Simulation summary

When AlTa4Te4Se4 (space group F-43m) is calculated with r²SCAN, the unit cell volume (52 atoms) is 1323 Å³.

When BaPdSiGe2 (space group I4mm) is calculated with HSE, the unit-cell volume is 208.9 Å³ and the number of atoms in the cell is 10.

We ran PET-MAD-S 1.6 (machine-learned potential) on Mo2W3 (space group C2/m) and found that its unit cell volume is 158.6 Å³ and its number of formula units Z is 2.

We ran LDA on Al2BiLaO6 (space group Imm2) and found that its unit cell volume (Z = 2) is 210.8 Å³.

When Pb2HfSnO6 (space group Pmm2) is calculated with GGA-PBE, the unit-cell volume (Z = 1) is 144.2 Å³.

We ran mBEEF on Co3NiRu4 (space group Im-3m) (remark: doubtful) and found that its unit cell volume (Z = 2) is 196.8 Å³.

We ran r²SCAN on Al8IrNi8Si2 (space group R-3m) and found that its unit cell volume (hexagonal axes, 57 atoms) is 696.5 Å³.

We ran r²SCAN on isoferroplatinum (FePt3) and found that its volume of the conventional unit cell (Z = 1) is 58.90 Å³.

We ran r²SCAN on Ti2Sn2N (space group P63/mmc) and found that its conventional cell volume is 167.8 Å³, its number of atoms in the cell is 10 and its volume per atom is 16.78 Å³.

We ran rVV10 on SiSb (space group R3m) and found that its volume of the conventional unit cell (hexagonal axes, Z = 6) is 349.3 Å³ and its volume per atom is 29.11 Å³.

We ran AM05 on AgBF4 (space group Cmcm) and found that its volume of the unit cell (24 atoms) is 331.8 Å³ and its volume per atom is 13.83 Å³.

When As2Si3O9 (space group P63/m) is calculated with PBE+D3(BJ), the volume of the conventional unit cell is 377.7 Å³ and the number of formula units Z is 2.

We ran GGA-PBE on CuNa3Br4 (space group P-43m) and found that its cell volume V is 259.5 Å³ and its number of formula units Z is 1.

We ran GGA-PBEsol on Al2NiPt (space group Pmn21) and found that its unit-cell volume is 108.8 Å³, its number of formula units Z is 2 and its volume per atom is 13.60 Å³.

We ran r²SCAN on SnMnSr (space group P4/nmm) and found that its cell volume V is 168.4 Å³, its number of formula units Z is 2 and its volume per atom is 28.06 Å³.

We ran GGA-PBE on GaScCu2O4 (space group P-3m1) and found that its volume of the conventional unit cell is 97.79 Å³ and its number of atoms in the cell is 8.

When Ba3SSe2 (space group Immm) is calculated with LDA, the unit cell volume (12 atoms) is 397.6 Å³ and the volume per atom is 33.14 Å³.

We ran rev-vdW-DF2 on WTaS4 (space group P-6m2) and found that its conventional cell volume is 111.9 Å³ and its number of atoms in the cell is 6.

We ran MACE-MPA-0 (machine-learned potential) on InSb (indium monoantimonide) (space group P-6m2) and found that its volume of the conventional unit cell (Z = 1) is 55.21 Å³.

We ran HSE on antiperovskite copper palladium nitride and found that its unit cell volume is 57.48 Å³ and its number of atoms in the cell is 5.

When AsS2 (space group C2/m) is calculated with r2SCAN+D3(BJ), the volume of the unit cell is 274.4 Å³ and the number of atoms in the cell is 12.

When r-boron nitride is calculated with LDA, the volume of the unit cell (hexagonal axes) is 51.37 Å³, the number of formula units Z is 3 and the volume per atom is 8.562 Å³.

We ran r2SCAN+rVV10 on Rb2NdBiS4 (space group P2/m) and found that its conventional cell volume (8 atoms) is 229.5 Å³ and its volume per atom is 28.69 Å³.

When Al2Ga2Zn15HgS16Cl12 (space group P-4) is calculated with r2SCAN+rVV10, the cell volume is 1049 Å³, the number of formula units Z is 1 and the volume per atom is 21.86 Å³.

We ran r2SCAN+U+rVV10 on MoBr2 (molybdenum dibromide) (space group P21/c) and found that its volume of the unit cell (Z = 2) is 178.7 Å³ and its volume per atom is 29.78 Å³.

We ran CHGNet 0.3.0 (machine-learned potential) on ZrO2 (zirconium oxide) (space group Pca21) and found that its volume of the unit cell is 141.5 Å³ and its number of formula units Z is 4.

We ran r2SCAN+U on Tc4Mo2Ba7O21 (space group R-3m) and found that its conventional cell volume (hexagonal axes, Z = 3) is 1380 Å³.

We ran B3LYP on sulvanite-type Cu3NbS4 (space group P-43m) and found that its volume of the unit cell (Z = 1) is 183.2 Å³.

We ran GGA-PBEsol on Cd2HfZrN4 (space group P2/m) and found that its conventional cell volume (8 atoms) is 100.4 Å³.

We ran GGA-PBE on SbPbAsO6 (space group P312) and found that its volume of the conventional unit cell (9 atoms) is 129.1 Å³.

When Ga3Ba2Ge (space group P3m1) is calculated with r²SCAN, the unit cell volume is 170.4 Å³, the number of formula units Z is 1 and the volume per atom is 28.40 Å³.

When Hf3SSe5 (space group P31m) is calculated with rev-vdW-DF2, the unit cell volume is 219.8 Å³ and the number of atoms in the cell is 9.